First-principles data

compound & symmetry & case & functional & remark & result \\
\hline
Na3Np2VN6 & C2/m & - & r2SCAN & - & magnitude of the Np spin magnetic moment with spin-orbit coupling 1.31 μB; magnitude of the V spin magnetic moment with spin-orbit coupling 1.22 μB; total spin magnetic moment with spin-orbit coupling 3.83 μB per formula unit \\
BeCl$_4$KNa & No. 11 & - & r²SCAN+rVV10 & - & volume per atom 23.4 Å³ per atom \\
Pt$_2$W & No. 139 & - & r2SCAN & - & unscreened Drude plasma frequency ħω_p 6.89 eV; smallest principal Drude plasma energy ħω_p 4.82 eV; lowest volume plasmon energy E$_p$ 13.75 eV; −ε′/ε″ (633 nm) 0.51; solar-weighted absorptance of an optically thick sample 30 %; luminous transmittance T$_{lum}$ for a 10 nm thin film 19 % \\
InSn$_5$Sr$_2$ & No. 71 & - & r2SCAN & - & mean atoms-in-molecules (AIM) basin volume for Sr 19.8 Å3; mean atoms-in-molecules (AIM) basin volume for In 28.5 Å3; mean atoms-in-molecules (AIM) basin volume for Sn 32.1 Å3 \\
As$_2$BaO$_8$Sr$_2$ & No. 166 & - & r2SCAN & has imaginary modes; without LO-TO splitting & highest Γ-point phonon frequency 834 cm⁻¹ \\
LaPdAuSn2 & P4/nmm & neutral Au vacancy, 30-atom cell, from the pure elements & MACE-MPA-0 (machine-learned potential) & - & defect formation enthalpy ΔH$_f$ 0.90 eV \\
CdI2-type germanium ditelluride & - & - & r²SCAN+D4, from the optical spectrum & - & conduction-electron plasma energy 4.62 eV \\
AuSbSe & No. 8 & - & HSE06 & - & theoretical E$_g$ 0.00 eV \\
AsCZr$_3$ & No. 63 & - & r2SCAN & - & shortest Zr–C distance 2.30 Å; shortest Zr–As distance 2.74 Å \\
AgBaPuS$_3$ & No. 63 & - & r²SCAN+rVV10 & - & electron effective mass m* 5.70 mₑ \\
La$_2$O$_4$SeSi & No. 57 & Zr-for-La substitution, 4d site at (0.38, 0.54, 0.25) & HSE06 & - & (0/1+) CTL above the VBM 1.97 eV; (0/1+) CTL below the CBM 1.78 eV; (1-/0) CTL above the VBM 2.83 eV; (1-/0) CTL below the CBM 0.92 eV; (2-/1-) CTL above the VBM 3.25 eV; (2-/1-) CTL below the CBM 0.51 eV \\
Bi$_2$EuIO$_4$ & No. 123 & - & r²SCAN and HSE06 & - & static relative permittivity 24.6 \\
amorphous (La$_2$O$_3$)$_{0.422}$(SiO$_2$)$_{0.438}$(Ta$_2$O$_5$)$_{0.141}$ & - & - & r²SCAN with HSE06's shift & a learned potential made the glass & theoretical optical band gap E$_g$ from the Tauc plot 5.478 eV; index of refraction at 633 nm 1.931 \\
AuGa$_2$Mg$_2$ & No. 12 & - & r2SCAN & - & color coordinate L* 86; color coordinate a* -1; b* (CIELAB color) -3; chroma (C*$_{ab}$) 3 \\
AlInTe$_3$ & No. 9 & Mg-for-In substitution, under the most favorable growth conditions for the defect & r²SCAN+rVV10 with HSE06 band edges & - & defect formation energy at mid-gap 0.24 eV \\
Cu$_2$Ga$_4$La$_3$ & No. 12 & - & r2SCAN & - & Bader partial charge averaged over La sites 1.42 e; Bader partial charge averaged over Cu sites -0.61 e; Bader partial charge averaged over Ga sites -0.76 e \\
MoP(0001) grown on Ru(0001), coincidence cell 4 & - & - & r²SCAN+rVV10 & - & work of separation (WoS) 5.67 J/m^2; shortest distance across the interface 2.47 Å; Φ(MoP) − Φ(Ru) -0.867 eV \\
BaC2N2S2 & C2/c & - & PET-OMAD-S (machine-learned potential) & - & heat of formation -0.48 eV per atom \\
MgN$_8$Na$_4$U$_3$ & No. 166 & - & r2SCAN & - & heat of formation -1.11 eV per atom \\
MoO$_4$W & No. 2 & (1-10) slab & r2SCAN & - & surface energy 1.47 J/m^2 \\
C$_2$H$_9$GaN$_2$ & No. 9 & - & r²SCAN+rVV10 & - & shortest N–H distance 1.03 Å; shortest H–C distance 1.09 Å; minimum N–N interatomic distance 1.44 Å; shortest H–Ga distance 1.55 Å \\
FLuO$_3$Se & No. 11 & N-for-O substitution, on the 2e position, fractional coordinates 0.08, 0.25, 0.47 & r²SCAN with HSE06 band edges & - & E$_{ZPL}$ (electron capture, initial charge 0) 3.04 eV; Franck–Condon shift for electron capture at charge 0 0.89 eV; average phonon energy for electron capture in charge state 0 62 meV; lower-bound Huang-Rhys factor for capture of an electron by the defect with charge 0 14.3; classical nonradiative multiphonon (NMP) barrier for electron capture in charge state 0 1.31 eV; PL peak position for radiative electron capture by the 0 charge state 2.16 eV \\
PbCdSe2 & R3m & - & r²SCAN+rVV10 & - & D$_{calc}$ 6.657 g cm⁻³; average nearest-neighbor distance 2.703 Å; unit cell dimension a 4.207 Å; cell parameter along the c axis 23.32 Å; mean Cd-site bond distance (CN = 3) 2.652 Å \\
Sn2Ge3 & Imm2 & - & optB88-vdW & - & heat of formation 0.06 eV per atom \\
CsCl3 & R-3m & - & HISS & - & elastic stiffness c33 34.59 GPa; elastic stiffness c44 3.02 GPa; Poisson's ratio (Hill) 0.292; longitudinal wave speed c$_L$ in a polycrystal 2.357 km s⁻¹; v$_t$ (polycrystal) 1.278 km s⁻¹; elastic Debye temperature θ$_D$ 132.6 K \\
Cs$_3$N$_3$Tc & No. 12 & - & r²SCAN+rVV10 & - & electron DOS effective mass 0.83 mₑ; effective DOS N$_c$ (T = 300 K) 1.9e+19 cm⁻³; gap to the next-higher conduction band 0.04 eV; effective mass (holes) 1.7 mₑ; effective hole mass for density of states calculations 2.1 mₑ; VB effective density of states at 300 K 7.5e+19 cm⁻³ \\
NaN$_3$(01-12) grown on La$_4$Ti$_3$O$_{12}$(10-14) & - & - & r²SCAN+rVV10 & - & work of separation (WoS) 0.61 J/m^2; shortest distance across the interface 2.17 Å; interface dipole -0.83 eV \\
GeSiSe3 & C2/m & holes & r²SCAN + spin-orbit coupling & The undoped crystal's own electrons and holes change the coefficient by 10 μV/K or more up to 10¹⁸ per cm³ at 900 K, and the second set's often at heavier doping and lower temperature too. Those values hang on the gap, and on giving electrons and holes the same relaxation time. r2SCAN usually makes a gap too narrow. HSE06 gives these bands a gap of 1.55 eV & Seebeck coefficient (1e+18 cm⁻³ doping, 900 K) 602 μV K⁻¹; Seebeck coefficient (1e+19 cm⁻³ doping, 900 K) 469 μV K⁻¹; Seebeck coefficient (1e+20 cm⁻³ doping, 900 K) 272 μV K⁻¹; Seebeck coefficient (1e+21 cm⁻³ doping, 900 K) 74 μV K⁻¹ \\
Fe$_2$Pt$_3$Rh$_3$ & No. 47 & - & r2SCAN & - & magnetic polarization J 0.91 T; spin polarization of the density of states at the Fermi level 22 % \\
CaF$_6$Mo & No. 148 & - & r²SCAN+U & - & total magnetic moment per atom 0.25 μ_B/atom \\
Pb2Sn2HgS5 & Cm & +1.5% biaxial strain in the (010) plane, other dimensions held & RS-DDH+SOC & - & theoretical minimum direct energy gap 0.871 eV \\
FeMg$_{30}$O$_{32}$Zn & No. 123 & - & r²SCAN+U & - & depth of the other spin channel's band edge below the valence band maximum 0.99 eV; fully spin-polarised energy range at the bottom of the conduction band 0.11 eV \\